First-principles data

crystal & symmetry & system & method & result \\
\hline
Cd3ZnSeTe3 & R3m & biaxially strained by -2.25% in the (10-10) plane, cell otherwise fixed & PBEsol & lowest zone-center optical phonon frequency (negative if imaginary) 19.07 cm^-1 \\
TaNb2AsP2 & Imm2 & - & PET-OMAD-S (machine-learned potential) & lowest zone-center optical phonon frequency (negative if imaginary) 51.47 cm^-1 \\
Sr2Ag2PAs & P-6m2 & - & PET-OMat-S (machine-learned potential) & lowest zone-center optical phonon frequency (negative if imaginary) 59.78 cm^-1 \\
AgNCO & P21/m & -1% biaxial strain in the (001) plane & r2SCAN+D3(BJ) & lowest zone-center optical phonon frequency (negative if imaginary) 29.26 cm^-1 \\
rubidium rhodium oxide (Rb4RhO4) & C2/m & - & MACE-MPA-0 (machine-learned potential) & lowest zone-center optical phonon frequency (negative if imaginary) 66.50 cm^-1 \\
InGaAl3P5 & Imm2 & -0.5% biaxial strain in the (001) plane & PBEsol & lowest zone-center optical phonon frequency (negative if imaginary) 63.10 cm^-1; ε_∞ (isotropic average) 9.230; long-wavelength refractive index n_∞ averaged over polarisation directions 3.038 \\
sodium lanthanum tantalum oxide (NaLa2TaO6) & P21/c & biaxially strained by -1.6% in the (010) plane & PBEsol & lowest zone-center optical phonon frequency (negative if imaginary) 62.16 cm^-1; ε_∞ (isotropic average) 4.590; long-wavelength refractive index n_∞ averaged over polarisation directions 2.143 \\
lanthanum iridium oxide (La6IrO12) & R-3 & uniaxially strained by +1.6% along [0001] & MACE-MPA-0+D3(BJ) (machine-learned potential) & lowest zone-center optical phonon frequency (negative if imaginary) 84.66 cm^-1 \\
TiWS2Te2 & P-6m2 & - & r2SCAN+rVV10 & lowest zone-center optical phonon frequency (negative if imaginary) 30.21 cm^-1 \\
TaV2N & C2/m & - & PBEsol & lowest zone-center optical phonon frequency (negative if imaginary) 170.8 cm^-1; λ 0.373; conduction-electron mean free path at room temperature 5.706 nm \\
Ti3Si4C7 & R3m & biaxially strained by +2% in the (10-10) plane & r2SCAN & lowest zone-center optical phonon frequency (negative if imaginary) 50.83 cm^-1; ε_∞ (isotropic average) 11.17; long-wavelength refractive index n_∞ averaged over polarisation directions 3.343 \\
Ti3S2Se4 & P-3m1 & in the Ge3S2Se4 lattice & r2SCAN+rVV10 & lowest zone-center optical phonon frequency (negative if imaginary) 20.61 cm^-1 \\
Pt5Se6Te4 & P3m1 & +0.75% uniaxial strain along [11-20] & r2SCAN+D3(BJ) & lowest zone-center optical phonon frequency (negative if imaginary) 21.96 cm^-1 \\
Np & P4/nmm & +2.4% biaxial strain in the (001) plane & r2SCAN & lowest zone-center optical phonon frequency (negative if imaginary) 71.14 cm^-1 \\
lead hafnium zirconium oxide (Pb2HfZrO6) & P1 & at p = 3 GPa & PET-OMat-S (machine-learned potential) & lowest zone-center optical phonon frequency (negative if imaginary) 32.64 cm^-1 \\
rock-salt TiC & Fm-3m & uniaxially strained by +0.5% along [110] & MEAM (force field) & lowest zone-center optical phonon frequency (negative if imaginary) 691.2 cm^-1 \\